DFT results

[DFT-r2SCAN] orthorhombic Ni-Pt compound Ni5Pt3 (Cmmm, orthorhombic): energy above the convex hull = 13 meV atom⁻¹, atomization energy per atom = 5.14 eV atom⁻¹, electronic density of states at the Fermi level N(EF) = 1.24 per eV per atom, unrenormalized Sommerfeld coefficient γ0 = 23.44 mJ/(mol K²), ρ_calc = 14.54 g/cm³, formation energy per atom including spin-orbit coupling = -0.091 eV atom⁻¹
[DFT-r2SCAN] monoclinic SrPd3As2 (strontium palladium arsenide) (C2/m, monoclinic): energy above the convex hull = 46 meV atom⁻¹, atomization energy per atom = 4.04 eV atom⁻¹, electronic density of states at the Fermi level N(EF) = 0.47 per eV per atom, unrenormalized Sommerfeld coefficient γ0 = 6.66 mJ/(mol K²), ρ_calc = 8.06 g/cm³
[DFT-r2SCAN] tetragonal Mg-Ta-Co compound MgTa2Co2 (P4/mbm, tetragonal): energy above the convex hull = 137 meV atom⁻¹, atomization energy per atom = 5.44 eV atom⁻¹, electronic density of states at the Fermi level N(EF) = 0.36 per eV per atom, unrenormalized Sommerfeld coefficient γ0 = 4.20 mJ/(mol K²), ρ_calc = 11.12 g/cm³, formation energy per atom including spin-orbit coupling = -0.034 eV atom⁻¹
[DFT-r2SCAN] GdCo2SiP (I4mm): energy above the convex hull = 16 meV atom⁻¹, atomization energy per atom = 5.20 eV atom⁻¹, electronic density of states at the Fermi level N(EF) = 0.43 per eV per atom, unrenormalized Sommerfeld coefficient γ0 = 5.10 mJ/(mol K²), ρ_calc = 7.75 g/cm³
[DFT-r2SCAN] orthorhombic La-Ag-Al compound La8AgAl2 (Immm, orthorhombic): energy above the convex hull = 83 meV atom⁻¹, atomization energy per atom = 3.93 eV atom⁻¹, electronic density of states at the Fermi level N(EF) = 1.17 per eV per atom, unrenormalized Sommerfeld coefficient γ0 = 30.4 mJ/(mol K²), ρ_calc = 6.13 g/cm³
[r2SCAN+rVV10] monoclinic CuCrTe4 (copper chromium telluride) (P2/m, monoclinic): energy above the convex hull = 25 meV atom⁻¹, atomization energy per atom = 3.20 eV atom⁻¹, electronic density of states at the Fermi level N(EF) = 0.26 per eV per atom, unrenormalized Sommerfeld coefficient γ0 = 3.72 mJ/(mol K²), ρ_calc = 6.62 g/cm³, formation energy per atom including spin-orbit coupling = -0.211 eV atom⁻¹
[DFT-r2SCAN] monoclinic Ca2MgTaO6 (calcium magnesium tantalum oxide) (P21/c, monoclinic): energy above the convex hull = 105 meV atom⁻¹, atomization energy per atom = 6.09 eV atom⁻¹, electronic density of states at the Fermi level N(EF) = 0.59 per eV per atom, unrenormalized Sommerfeld coefficient γ0 = 13.9 mJ/(mol K²), ρ_calc = 5.30 g/cm³, formation energy per atom including spin-orbit coupling = -2.997 eV atom⁻¹
[r2SCAN+U] trigonal BaGaCr2O8 (barium gallium chromium oxide) (P-3, trigonal): energy above the convex hull = 93 meV atom⁻¹, electronic density of states at the Fermi level N(EF) = 0.38 per eV per atom, unrenormalized Sommerfeld coefficient γ0 = 10.8 mJ/(mol K²), ρ_calc = 4.30 g/cm³